DFT results

trigonal KLa(SO$_{4}$)$_{2}$·H$_{2}$O in P3$_{2}$21 by DFT (r2SCAN) -> average Bader volume per K atom 18.1 Å^3, average Bader volume per La atom 17.9 Å^3, average Bader volume per H atom 2.4 Å^3, average Bader volume per S atom 3.5 Å^3, average Bader volume per O atom 16.3 Å^3
triclinic CsPb$_{2}$HgBr$_{8}$ in P$\bar{1}$ by r2SCAN+rVV10 -> average Bader volume per Cs atom 37.5 Å^3, average Bader volume per Pb atom 25.6 Å^3, average Bader volume per Hg atom 21.9 Å^3, average Bader volume per Br atom 35.8 Å^3
Ag4ZnPd3O8 in C2/m by DFT (r2SCAN) -> average Bader volume per Ag atom 19.3 Å^3, average Bader volume per Zn atom 8.9 Å^3, average Bader volume per Pd atom 11.8 Å^3, average Bader volume per O atom 10.9 Å^3
hexagonal Pd$_{6}$SnSb$_{2}$ in P$\bar{6}$2m by DFT (r2SCAN) -> average Bader volume per Pd atom 17.1 Å^3, average Bader volume per Sn atom 16.0 Å^3, average Bader volume per Sb atom 18.1 Å^3
monoclinic Pt$_{3}$BiSbSe$_{2}$ in C2/m by DFT (r2SCAN) -> average Bader volume per Pt atom 20.8 Å^3, average Bader volume per Bi atom 24.8 Å^3, average Bader volume per Sb atom 20.5 Å^3, average Bader volume per Se atom 23.6 Å^3
orthorhombic ordered ZnGa$_{0.5}$Al$_{2.5}$ in Cmcm by DFT (r2SCAN) -> average Bader volume per Zn atom 17.4 Å^3, average Bader volume per Ga atom 21.7 Å^3, average Bader volume per Al atom 15.9 Å^3
tetragonal Fe$_{3}$NiPt$_{12}$ in P4/mmm by DFT (r2SCAN) -> average Bader volume per Fe atom 9.5 Å^3, average Bader volume per Ni atom 10.1 Å^3, average Bader volume per Pt atom 16.2 Å^3
Sr5CaZn4 in P4/mmm by DFT (r2SCAN) -> average Bader volume per Sr atom 24.0 Å^3, average Bader volume per Ca atom 54.6 Å^3, average Bader volume per Zn atom 39.1 Å^3
tetragonal Y$_{4}$BSeS$_{2}$ in I$\bar{4}$m2 by DFT (r2SCAN) -> average Bader volume per Y atom 15.5 Å^3, average Bader volume per B atom 26.9 Å^3, average Bader volume per Se atom 29.3 Å^3, average Bader volume per S atom 27.5 Å^3
monoclinic La$_{2}$CrNpS$_{6}$ in P2$_{1}$/c by DFT (r2SCAN) -> average Bader volume per La atom 21.2 Å^3, average Bader volume per Cr atom 10.0 Å^3, average Bader volume per Np atom 19.7 Å^3, average Bader volume per S atom 27.0 Å^3
tetragonal YZr$_{2}$Ni$_{9}$ in P4/mmm by DFT (r2SCAN) -> average Bader volume per Y atom 12.7 Å^3, average Bader volume per Zr atom 12.1 Å^3, average Bader volume per Ni atom 13.5 Å^3
hexagonal Ni$_{2}$Zn$_{3}$Sn$_{2}$ in P6$_{3}$/mmc by DFT (r2SCAN) -> average Bader volume per Ni atom 14.2 Å^3, average Bader volume per Zn atom 13.8 Å^3, average Bader volume per Sn atom 21.2 Å^3
monoclinic CaAu$_{11}$In in C2/m by DFT (r2SCAN) -> average Bader volume per Ca atom 14.4 Å^3, average Bader volume per Au atom 20.3 Å^3, average Bader volume per In atom 15.1 Å^3
HfZrAs2 in P63mc by DFT (r2SCAN) -> average Bader volume per Hf atom 14.2 Å^3, average Bader volume per Zr atom 14.6 Å^3, average Bader volume per As atom 25.9 Å^3
C₁₀H₁₀BrNS in #2 by r2SCAN+rVV10 -> average Bader volume per C atom 10.8 Å^3, average Bader volume per H atom 5.8 Å^3, average Bader volume per N atom 11.0 Å^3, average Bader volume per S atom 25.0 Å^3, average Bader volume per Br atom 41.7 Å^3
monoclinic Rb$_{2}$SiS$_{4}$ in C2/m by r2SCAN+rVV10 -> average Bader volume per Rb atom 28.1 Å^3, average Bader volume per Si atom 5.8 Å^3, average Bader volume per S atom 33.1 Å^3
monoclinic Tl$_{3}$MoF$_{7}$ in Cm by r2SCAN+U -> average Bader volume per Tl atom 29.6 Å^3, average Bader volume per Mo atom 10.2 Å^3, average Bader volume per F atom 14.7 Å^3
Sc6NiRu5 in Immm by DFT (r2SCAN) -> average Bader volume per Sc atom 10.1 Å^3, average Bader volume per Ni atom 19.0 Å^3, average Bader volume per Ru atom 22.9 Å^3
triclinic C$_{18}$H$_{28}$Cl$_{4}$N$_{4}$O$_{10}$S$_{2}$Zn in P$\bar{1}$ by r2SCAN+rVV10 -> average Bader volume per Cl atom 27.2 Å^3
orthorhombic TiAuZnAl in Pmmm by DFT (r2SCAN) -> average Bader volume per Ti atom 11.0 Å^3, average Bader volume per Au atom 24.8 Å^3, average Bader volume per Zn atom 14.9 Å^3, average Bader volume per Al atom 11.9 Å^3
tetragonal Mg$_{4}$SnSb in P4/mmm by DFT (r2SCAN) -> average Bader volume per Mg atom 8.8 Å^3, average Bader volume per Sn atom 62.3 Å^3, average Bader volume per Sb atom 59.6 Å^3
orthorhombic Pd$_{3}$Ag$_{4}$Au in Immm by DFT (r2SCAN) -> average Bader volume per Pd atom 16.5 Å^3, average Bader volume per Ag atom 15.8 Å^3, average Bader volume per Au atom 18.6 Å^3
orthorhombic ordered Sn$_{0.5}$Ge$_{0.5}$Se in Pmn2$_{1}$ by r2SCAN+rVV10 -> average Bader volume per Sn atom 23.5 Å^3, average Bader volume per Ge atom 20.4 Å^3, average Bader volume per Se atom 28.7 Å^3
rhombohedral Sc$_{2}$PTe in R3m by DFT (r2SCAN) -> average Bader volume per Sc atom 11.6 Å^3, average Bader volume per P atom 28.7 Å^3, average Bader volume per Te atom 35.7 Å^3
Sn2Te2Se in R-3m by r2SCAN+rVV10 -> average Bader volume per Sn atom 22.0 Å^3, average Bader volume per Te atom 38.5 Å^3, average Bader volume per Se atom 28.0 Å^3
orthorhombic Cu$_{2}$SO$_{4}$ in Fddd by r2SCAN+rVV10 -> average Bader volume per Cu atom 14.0 Å^3, average Bader volume per S atom 3.5 Å^3, average Bader volume per O atom 13.3 Å^3
orthorhombic Y$_{3}$AsS$_{6}$ in Cmc2$_{1}$ by DFT (r2SCAN) -> average Bader volume per Y atom 14.8 Å^3, average Bader volume per As atom 20.1 Å^3, average Bader volume per S atom 29.0 Å^3
monoclinic Ir$_{3}$Te$_{4}$S$_{2}$ in C2/m by DFT (r2SCAN) -> average Bader volume per Ir atom 18.9 Å^3, average Bader volume per Te atom 24.4 Å^3, average Bader volume per S atom 20.3 Å^3
tetragonal CaAu$_{2}$GaAl in I$\bar{4}$m2 by DFT (r2SCAN) -> average Bader volume per Ca atom 14.4 Å^3, average Bader volume per Au atom 30.9 Å^3, average Bader volume per Ga atom 16.3 Å^3, average Bader volume per Al atom 9.2 Å^3
orthorhombic BaSrCaWO$_{6}$ in P222 by DFT (r2SCAN) -> average Bader volume per Ba atom 22.5 Å^3, average Bader volume per Sr atom 17.2 Å^3, average Bader volume per Ca atom 10.9 Å^3, average Bader volume per W atom 8.5 Å^3, average Bader volume per O atom 14.1 Å^3
orthorhombic VPd$_{4}$Pt$_{3}$ in Immm by DFT (r2SCAN) -> average Bader volume per V atom 9.2 Å^3, average Bader volume per Pd atom 14.7 Å^3, average Bader volume per Pt atom 16.9 Å^3
cubic MgZn$_{4}$Bi in F$\bar{4}$3m by DFT (r2SCAN) -> average Bader volume per Mg atom 7.3 Å^3, average Bader volume per Zn atom 18.3 Å^3, average Bader volume per Bi atom 29.3 Å^3